| Compound | Symmetry | Case | experiment | Method | Bulk modulus [GPa] |
|---|---|---|---|---|---|
| SrAl₂TiO₆ | P4/mmm | - | - | MACE-MPA-0 (machine-learned potential) | 184 |
| zinc-blende AlAs | F-43m | at 6 GPa | AlAs (zincblende, F-43m) at ambient pressure: bulk modulus 77 GPa | PBEsol | 97 |